Calculated properties

hexagonal OsRe3N (P6_3mc) was studied in r2SCAN, where its magnetic moment per formula unit equals 0.00 μB.
monoclinic Al2Zn4AgLiO8 (P2_1/c) was studied in r2SCAN, where its magnetic moment per formula unit equals 0.00 μB.
tetragonal InLa2O2 (I4/mmm) was studied in PBEsol (remark: the magnetic order is undecided), where its magnetic moment per formula unit equals 0.00 μB.
tetragonal Zr2ScS (P4_2/n) was studied in r2SCAN, where its magnetic moment per formula unit equals 0.00 μB.
Ca5V4NiO15 (P-3m1) was studied in r2SCAN (remark: another spin order may be lower), where its magnetic moment per formula unit equals 3.65 μB.
rhombohedral SnBi2Te4 (R-3m) was studied in optB86b-vdW, where its magnetic moment per formula unit equals 0.00 μB.
orthorhombic GaCrIr2O8 (Immm) was studied in rMS-RPBEl (remark: another spin order may be lower), where its magnetic moment per formula unit equals 1.16 μB.
Within r2SCAN, tetragonal GaIn2Zr (I4/mmm) is found to have a magnetic moment per formula unit of 0.00 μB.